We ran DFT-r2SCAN on hexagonal Sr7H12Cl2 (P-6) and found that its Pugh's ductility index (B/G) is 1.40, its P-wave velocity V_P is 4.82 km/s, its S-wave velocity V_S is 2.91 km/s, its mean sound velocity v_m is 3.22 km/s, its Debye temperature is 380 K and its glass limit of κ_lat is 0.93 W/(m K).